Computed values

## CdSb2O4 (P42/mbc, no. 135), temperature: 900, bands: hse06, carriers: holes, doping: 19
AMSET without the carriers' screening of phonons (r²SCAN's bands fitted to HSE06's, with spin-orbit coupling) results
Seebeck coefficient with 10¹⁹ holes per cm³ at 900 K by AMSET: 579 μV/K
peak power factor with holes at 900 K by AMSET: 3.7 μW/(cm K²)
peak power factor with holes at 900 K by AMSET along the best axis: 4.1 μW/(cm K²)
ratio of the best axis's peak power factor with holes at 900 K by AMSET to the worst axis's at that doping: 1.3
peak figure of merit with holes at 900 K for an assumed lattice: 0.29